## Pd2RhMg4 (space group Cmmm)
DFT (r2SCAN) results
orbital-resolved DOS at EF for Rh 4d (eV⁻¹ per Rh atom): 0.49
orbital-resolved DOS at EF for Pd 4d (eV⁻¹ per Pd atom): 0.13

## HfZnN2 (space group P3m1)
hybrid DFT (HSE06) results
volume: 12.1 Å³/atom

## Ta2O5 (100) covered by ZnTe (110)
r2SCAN+rVV10 with HSE06 band edges results
Ev(ZnTe) - Ev(Ta2O5): 3.33 eV
Ec(ZnTe) - Ec(Ta2O5): 0.680 eV

## ZnCu2O4 (space group R3m), at 300 kelvin
DFT (r2SCAN) results
κL along a in a single 100 nm grain: 8.7 W/(m·K)
κL along b in a single 100 nm grain: 8.7 W/(m·K)
lattice thermal conductivity along the c axis within a single 100 nm grain: 7.9 W/(m·K)

## CuTiZr (space group P4/nmm)
MACE-MPA-0 (machine-learned potential) results
lowest optical-branch frequency at the BZ center (negative for an imaginary mode): 81.41 cm-1

## Al3Pd4La2 (space group Cmce)
DFT (r2SCAN) results
volume: 19.3 Å³/atom

## CoCuYBaO5 (space group P4mm)
r2SCAN+U results
bulk modulus K: 126 GPa

## ordered CuBTe0.25Se1.75 (201) surface (space group P2)
DFT (r2SCAN) results
γ_surf: 0.36 J m-2

## MoTaN (space group P4/nmm)
DFT (r2SCAN) results
calculated band gap: 0.00 eV

## cubic SnBaO3
B3LYP results
elastic stiffness coefficient c33: 264 GPa
elastic stiffness coefficient c44: 99.5 GPa
elastic stiffness coefficient c66: 99.5 GPa

## Ca3AlN3 (space group P4/mmm)
RPA@r2SCAN results
heat of formation: -0.85 eV/atom

## Fr4Sb2Se5 (space group Cm)
r2SCAN+rVV10 results
mean Bader charge on francium atoms: 0.80 e
mean Bader charge on antimony atoms: 0.81 e
mean Bader charge on selenium atoms: -0.96 e